Calculated properties

* RuBiO3F [Cc, No. 9]: DFT (r2SCAN) unit cell volume 312.2 Å³, number of atoms in the cell 24, volume per atom 13.01 Å³
* SnAg2MgSe4 [I-4, No. 82]: DFT (PBEsol) unit cell volume 427.4 Å³, number of atoms in the cell 16